First-principles data

r²SCAN predicts that GdHfRh2 (space group P4/mmm) has a unit cell volume of 75.16 Å³ and a number of formula units Z of 1.
HSE06 gives ordered Mg1.75Zn0.25Ge (space group P-43m) a cell volume of 254.3 Å³ and a number of atoms in the cell of 12.
r²SCAN+U predicts that CrTiO4 (space group P2/c) has a conventional cell volume of 118.0 Å³, a number of formula units Z of 2 and a volume per atom of 9.830 Å³.
MACE-MPA-0 (machine-learned potential) gives LaYAl2O6 (space group I-42m) a unit cell volume of 215.9 Å³ and a number of atoms in the cell of 20.
optB88-vdW gives CdSnO3 (space group R3c) a unit-cell volume (hexagonal axes) of 384.4 Å³ and a number of atoms in the cell of 30.
r²SCAN predicts that Ca2YMg2Ge2O8(AsO4) (space group I41/acd) has a conventional cell volume of 1875 Å³ and a number of atoms in the cell of 160.
MACE-MPA-0 (machine-learned potential) gives Nb5Mo3 (space group P4/mmm) a conventional cell volume (8 atoms) of 137.3 Å³.
SevenNet-l3i5 (machine-learned potential) predicts that Ga2In2As2PSb (space group P2) has a unit cell volume of 217.9 Å³ and a number of atoms in the cell of 8.
PBE predicts that SnSe2 (space group P6222) has a conventional cell volume (9 atoms) of 389.0 Å³.
r²SCAN predicts that YCoSn2 (space group P21/m) has a cell volume of 176.8 Å³ and a number of atoms in the cell of 8.
PBE gives Cs6Te2S (space group Immm) a unit-cell volume (Z = 2) of 1002 Å³.
HSE06 predicts that SrCaMn4Ge4 (space group Cmmm) has a cell volume V (20 atoms) of 419.2 Å³.
r²SCAN gives NaMg2Pd2Pt (space group P4/mmm) a unit cell volume (6 atoms) of 98.94 Å³.
r²SCAN gives TiNb14Sn (space group P4/mmm) a cell volume V (16 atoms) of 291.2 Å³ and a volume per atom of 18.20 Å³.
r²SCAN gives Y3Fe4S8 (space group C2) a unit cell volume (Z = 2) of 581.1 Å³.
MACE-MPA-0+D3(BJ) (machine-learned potential) gives ordered SnS1.25Se0.75 (space group P3m1) a unit cell volume (12 atoms) of 282.3 Å³.